DFT results

| Compound | Symmetry | System | Functional | Remark | Result |
|---|---|---|---|---|---|
| AgAuSiSe3 | P21/c | - | strained cells' stresses (r²SCAN+rVV10) | - | longitudinal modulus used as AMSET input 35 GPa |
| C2H6MgO6 | P21/c | - | r²SCAN+rVV10 | - | elastic stiffness C44 18.5 GPa; elastic stiffness C55 15.7 GPa; elastic stiffness C66 20.4 GPa; elastic stiffness C15 -6.1 GPa; elastic stiffness C25 -2.4 GPa; elastic stiffness C35 1.6 GPa |
| In5Ag6Ca3 | No. 71 | (0 1 1) surface | r2SCAN | - | γ_surf 0.71 J/m2 |
| Cr4InNiSe8 | No. 216 | - | r2SCAN | - | bulk/shear modulus ratio 2.27; P-wave velocity V_P 4.53 km s⁻¹; S-wave velocity V_S 2.39 km s⁻¹; average sound velocity 2.67 km s⁻¹; T_D 287 K; κ_min 0.67 W/mK |
| amorphous In85Sn15 oxide | - | - | r2SCAN | a learned potential made the glass | ε_s 16.615 |
| Np3ScRb4S8 | No. 166 | - | r²SCAN+rVV10 | - | onset of opposite-spin states below the top of the valence band 2.18 eV; conduction band edge splitting ΔE_c between spin channels 0.33 eV |
| AlFeCsF6 | No. 62 | - | r²SCAN+U | - | average volume per atom 14.6 Å³ per atom |
| CuGeSiP3 | No. 8 | - | r2SCAN | - | formation energy per atom -0.20 eV/atom |
| CoPt6Ga | P4/mmm | - | r2SCAN | - | mean Co Bader volume 9.7 Å3; mean Pt Bader volume 16.3 Å3; mean Ga Bader volume 10.3 Å3 |
| BeCd3O4 | No. 31 | Li on the Be site (LiBe) | the study of a defect (r²SCAN, against HSE06's band edges, with one trapped carrier's self-interaction removed) | - | defect formation enthalpy at mid-gap E_F under the growth conditions most favourable to the defect 1.55 eV; defect formation energy at mid-gap on the lowest-energy site under the most favorable growth conditions 1.55 eV |
| TaScPtO6 | No. 102 | absolute temperature 600 K | r2SCAN | - | 3rd-order/2nd-order force ratio in percent for thermal displacements with classical statistics 20; four-phonon scattering as a percentage of all scattering of heat-carrying phonons 8; percent of lattice heat conduction due to interband phonon tunneling 8 |
| InCu2Ca | No. 62 | - | r2SCAN | - | real permittivity ε′ at 633 nm -11; absorptive part ε_2 of the complex permittivity for 633 nm light 18 |